Simulation summary

Q: What does r²SCAN give for SnTiO3 (space group P21/m)?
A: The cell volume V (10 atoms) is 145.0 Å³.

Task: estimate the r²SCAN+rVV10 result for CuAgF6 (space group R-3, No. 148).
Answer: cell volume V (hexagonal axes, Z = 3) 286.6 Å³

Task: estimate the r²SCAN result for aluminum.
Answer: cell volume V (4 atoms) 64.04 Å³

Task: estimate the PET-OMat-S (machine-learned potential) result for Ti2SrSi2 (space group P4mm, No. 99).
Answer: cell volume V 136.9 Å³ and number of atoms in the cell 5

Task: estimate the DFT-LDA result for chalcopyrite magnesium silicon arsenide.
Answer: cell volume V 370.5 Å³, number of formula units Z 4 and volume per atom 23.15 Å³

Task: estimate the BLYP result for andradite (Fe2Ca3Si3O12).
Answer: cell volume V 1858 Å³ and number of atoms in the cell 160

Q: What does GGA-PBEsol give for Cu3SbSe4 (space group I-42m, No. 121)?
A: The cell volume V (16 atoms) is 355.2 Å³ and the volume per atom is 22.20 Å³.

Q: What does HSEsol give for In2EuAs2 (space group P6_3/mmc, No. 194)?
A: The cell volume V (Z = 2) is 271.1 Å³.